| compound | space group | case | functional | remark | result |
|---|---|---|---|---|---|
| rhombohedral AgScSe2 | R3m, No. 160 | element: Ag | r2SCAN+rVV10, harmonic, at constant volume | - | harmonic heat capacity at 298 K by r2SCAN 95.2 J/(mol K) |
| Sr2RuIrSi2 | P-4m2 | - | DFT (r2SCAN) | - | energy above hull 0.0 meV/atom; cohesive energy 5.14 eV/atom; states at Fermi level 0.41 per eV per atom; unenhanced Sommerfeld coefficient 5.82 mJ/(mol K²); density 5.87 g/cm³; formation energy with spin-orbit coupling -0.743 eV/atom |
| amorphous 35.1Al2O3-47.3SiO2-17.6HfO2 (mol%) | - | - | r2SCAN+rVV10 | a learned potential made the glass | vibrational entropy at 300 K 1.77 k_B per atom; zero-point energy 92.7 meV/atom |
| tetragonal Sr2MnPd3Sn4 | P-4m2, No. 115 | - | DFT (r2SCAN) | - | energy above hull 36 meV/atom; cohesive energy 3.86 eV/atom; states at Fermi level 0.49 per eV per atom; unenhanced Sommerfeld coefficient 11.5 mJ/(mol K²); density 7.22 g/cm³; formation energy with spin-orbit coupling -0.643 eV/atom |
| monoclinic Cu3Au4Ga2 | C2/m, No. 12 | - | DFT (r2SCAN) | - | energy above hull 45 meV/atom; cohesive energy 3.53 eV/atom; states at Fermi level 0.29 per eV per atom; unenhanced Sommerfeld coefficient 6.12 mJ/(mol K²); density 13.74 g/cm³; formation energy with spin-orbit coupling -0.091 eV/atom |
| LaRhGa4Si2 | P4/mmm | - | PBEsol+DMFT | - | electronic heat capacity coefficient γ 4.512 mJ/(mol K²) |
| tetragonal LaRu2In2B | P4/mmm, No. 123 | - | PBEsol+DMFT | - | electronic heat capacity coefficient γ 6.498 mJ/(mol K²) |
| monoclinic Ag6Au5Zn | C2/m, No. 12 | - | DFT (r2SCAN) | - | energy above hull 29 meV/atom; cohesive energy 3.05 eV/atom; states at Fermi level 0.28 per eV per atom; unenhanced Sommerfeld coefficient 7.8 mJ/(mol K²); density 13.75 g/cm³; formation energy with spin-orbit coupling -0.073 eV/atom |
| Co2ZnGe | P4/mmm | (110) surface, 4.0 Å film | PBEsol+DMFT | - | electronic heat capacity coefficient γ 57.40 mJ/(mol K²) |
| hexagonal LaNiPd | P-6m2, No. 187 | - | DFT (r2SCAN) | - | energy above hull 99 meV/atom; cohesive energy 4.74 eV/atom; states at Fermi level 0.96 per eV per atom; unenhanced Sommerfeld coefficient 6.81 mJ/(mol K²); density 8.01 g/cm³ |
| hexagonal MnPdAs | P-62m, No. 189 | - | DFT (r2SCAN) | - | isochoric heat capacity (50 K) 32.1 J/(mol K); isochoric heat capacity (100 K) 56.1 J/(mol K); isochoric heat capacity (200 K) 69.0 J/(mol K); isochoric heat capacity (298 K) 72.0 J/(mol K); isochoric heat capacity (600 K) 74.1 J/(mol K); isochoric heat capacity (1000 K) 74.7 J/(mol K) |
| monoclinic Ca5Sb2 | C2/c, No. 15 | - | r2SCAN+rVV10 | - | energy above hull 85 meV/atom; cohesive energy 3.21 eV/atom; states at Fermi level 0.43 per eV per atom; unenhanced Sommerfeld coefficient 7.07 mJ/(mol K²); density 3.13 g/cm³; formation energy with spin-orbit coupling -0.828 eV/atom |